compound & method & remark & result \\
\hline
F-43m GaP(110) on R-3m CaCN2(01-12) & r2SCAN+rVV10 & - & work of separation W$_{sep}$ 1.04 J/m^2; closest atomic contact across the interface 2.20 Å; interface dipole potential 2.45 eV \\
tetragonal Pt$_{3}$Ge(211) on top of cubic TiC(100), coincidence cell 2 & r2SCAN+rVV10 & - & work of separation W$_{sep}$ 3.00 J/m^2; closest atomic contact across the interface 2.03 Å; ΔΦ (Pt$_{3}$Ge relative to TiC) 0.567 eV \\
cubic ZnS(110) on top of cubic InAs(110) & r2SCAN+rVV10 & - & work of separation W$_{sep}$ 0.35 J/m^2; closest atomic contact across the interface 2.33 Å; interface dipole potential 0.22 eV \\
P-Ti$_{3}$AlC(100) on top of monoclinic HfTe$_{3}$(001) & r2SCAN+rVV10 & - & work of separation W$_{sep}$ 1.54 J/m^2; closest atomic contact across the interface 2.74 Å; ΔΦ (Ti$_{3}$AlC relative to HfTe$_{3}$) -0.45 eV \\
F-43m YNiSb(110) on I41/amd HfSiO4(101) & r2SCAN+rVV10 & - & work of separation W$_{sep}$ 1.56 J/m^2; closest atomic contact across the interface 2.34 Å; interface dipole potential 1.06 eV \\
Cr(110)/GeO$_{2}$(110) (rutile structure) stack & r2SCAN+rVV10 & this method failed its lab check & work of separation W$_{sep}$ 2.37 J/m^2; metal–substrate work of adhesion W$_{a}$ (not exceeding 2σ_metal) 2.37 J/m^2; θ$_{c}$ 104 deg \\
tetragonal InGaP$_{2}$(112) [zincblende (110)] on top of tetragonal InGaAs$_{2}$(112) [zincblende (110)], coincidence cell 2 & r2SCAN+rVV10 & - & ideal work of separation 1.66 J/m^2; minimum atom–atom separation across the interface 2.39 Å; interface dipole energy 0.10 eV \\
tetragonal Pt$_{2}$Si(101) on top of rhombohedral AlF$_{3}$(01$\bar{1}$2) & r2SCAN+rVV10 & this method failed a lab check: work of separation & work of separation W$_{sep}$ 0.31 J/m^2 \\
orthorhombic BaZnOS(010) on top of hexagonal InN(11$\bar{2}$0) & r2SCAN+rVV10 & - & work of separation W$_{sep}$ 0.84 J/m^2; closest atomic contact across the interface 2.65 Å; interface dipole potential -0.29 eV \\
NaCl-type LiI(100) on top of cubic BaSnO$_{3}$(100) & r2SCAN+rVV10 & - & work of separation W$_{sep}$ 1.12 J/m^2; closest atomic contact across the interface 2.19 Å; interface dipole potential 1.21 eV \\
F-43m AlSb(110) on Pnma SrY2O4(001) & r2SCAN+rVV10 & - & work of separation W$_{sep}$ 0.899 J/m^2; closest atomic contact across the interface 1.77 Å; interface dipole potential 1.60 eV \\
cubic YH$_{2}$(111) on top of zinc-blende BN(110) & r2SCAN+rVV10 & this method failed a lab check: work of separation & work of separation W$_{sep}$ 1.56 J/m^2 \\
D03 LaMg$_{3}$(111) on top of monoclinic NbAs$_{2}$(20$\bar{1}$) & r2SCAN+rVV10 & - & work of separation W$_{sep}$ 2.69 J/m^2; closest atomic contact across the interface 2.55 Å; ΔΦ (LaMg$_{3}$ relative to NbAs$_{2}$) -2.70 eV \\
Fd-3m CoAl2O4(110) on Pm-3m BaSnO3(110), fit 2 & r2SCAN+rVV10 & - & work of separation W$_{sep}$ 3.03 J/m^2; closest atomic contact across the interface 1.84 Å; interface dipole potential 0.919 eV \\
anti-ThCr2Si2-type Gd$_{2}$BiO$_{2}$(103) on top of cubic TiN(100) & r2SCAN+rVV10 & - & work of separation W$_{sep}$ 1.22 J/m^2; closest atomic contact across the interface 2.01 Å; ΔΦ (Gd$_{2}$BiO$_{2}$ relative to TiN) 0.779 eV \\
orthorhombic TlF(100) on top of cubic AlP(110) & r2SCAN+rVV10 & - & work of separation W$_{sep}$ 0.252 J/m^2; closest atomic contact across the interface 3.31 Å; interface dipole potential -0.255 eV \\